Calculated properties

r2SCAN+U run on Na3Ag3NiF8 (space group R-3m) finished: effective mass of electrons = 0.62 m₀
PBEsol run on Al3GaInN5 (space group Imm2) finished: effective mass of electrons = 0.37 m₀
PBEsol run on cubic K₂LiGaF₆ (space group Fm3̄m), P = 2.5 GPa finished: effective mass of electrons = 0.67 m₀
r2SCAN+rVV10 run on TlSrSCl (space group R3m) finished: effective mass of electrons = 1.40 m₀
r2SCAN+rVV10 run on rhombohedral CaMgTe₂ (space group R3̄m) finished: effective mass of electrons = 0.39 m₀
PBEsol run on orthorhombic strontium pyrotantalate (space group Cmc2₁), ε_[010] = -1.5%, uniaxial finished: effective mass of electrons = 0.71 m₀
r2SCAN run on monoclinic Ca₂ScAgS₄ (space group P2/m) (remark: doubtful) finished: effective mass of electrons = 0.57 m₀
r2SCAN+U run on orthorhombic ZnCr₂PaO₈ (space group F222) finished: effective mass of electrons = 14.00 m₀